Simulation summary

Task: estimate the r2SCAN+rVV10 result for Ag4TiTe4 [I-42m].
Answer: volume of the conventional unit cell 517.9 Å³ and number of formula units Z 2

Q: What does r2SCAN meta-GGA give for Ti3InO [Cmcm]?
A: The volume of the conventional unit cell (Z = 4) is 298.7 Å³ and the volume per atom is 14.94 Å³.